{"formula": "ReCeB₄", "sg": "Pbam", "xc": "r2SCAN", "volume of the unit cell (24 atoms) [Å³]": 256.3}
{"formula": "Sr2ScVO6", "sg": "C2/m", "xc": "r2SCAN", "unit cell volume [Å³]": 243.8, "number of atoms in the cell": 20, "volume per atom [Å³]": 12.19}
{"formula": "bcc Ru", "xc": "PBEsol", "unit cell volume (2 atoms) [Å³]": 27.48, "volume per atom [Å³]": 13.74}
{"formula": "FeLaGe", "sg": "P6̄m2", "xc": "r2SCAN", "unit-cell volume (Z = 1) [Å³]": 68.94}